According to r2SCAN+U, PbCrAsO6 (space group P312) has a net magnetic moment of 0.00 μB/atom. At the r2SCAN+rVV10 level, Tm3S4 (space group Pmmm) (remark: 4f moments left out) shows a net magnetic moment of 0.00 μB/atom. According to r2SCAN, La2CuZnSi2 (space group P-6m2) has a net magnetic moment of 0.08 μB/atom. At the r2SCAN level, Ca2CrVO6 (space group C2/m) (keeping the Ca2CrTaO6 lattice) shows a net magnetic moment of 0.30 μB/atom. At the r2SCAN+U level, BaCo2F6 (space group P-31m) shows a net magnetic moment of 0.67 μB/atom. According to HSE06, BeAl2Ta2O9 (space group R-3c) has a net magnetic moment of 0.00 μB/atom. According to r2SCAN+rVV10, TiF4 (space group P21/c) has a net magnetic moment of 0.00 μB/atom. According to r2SCAN, Pd7Te (space group Fm-3m) has a net magnetic moment of 0.00 μB/atom. At the r2SCAN level, TmTaGe (space group P4/nmm) (remark: 4f moments left out) shows a net magnetic moment of 0.21 μB/atom. At the r2SCAN level, Ba2NiTaO6 (space group Fm-3m) (remark: the magnetic order is undecided) shows a net magnetic moment of 0.10 μB/atom. At the r2SCAN level, Ta5FeRu6 (space group Immm) shows a net magnetic moment of 0.00 μB/atom. At the r2SCAN+U level, beta-Mn2GeO4 shows a net magnetic moment of 0.00 μB/atom. According to r2SCAN+rVV10, NbVO4F2 (space group P21/c) has a net magnetic moment of 0.00 μB/atom. At the r2SCAN level, Sc2TiZnC (space group P4/mmm) shows a net magnetic moment of 0.00 μB/atom. At the HSE06 level, NaBa2RuO6 (space group Fm-3m) shows a net magnetic moment of 0.10 μB/atom. At the PBEsol level, the (110) surface of Cs2NaTiBr6 (space group Fm-3m) (11.5 Å film) shows a net magnetic moment of 0.10 μB/atom.